DFT results

crystal	functional	remark	cell pressure [GPa]
amorphous Si$_{70}$N$_{30}$ (2.320 g/cm3)	r²SCAN+rVV10	a learned potential made the glass	-4.5
amorphous Si$_{17}$C$_{62}$H$_{21}$ (2.788 g/cm3)	r²SCAN+rVV10	a learned potential made the glass; the glass is under strong stress	15.2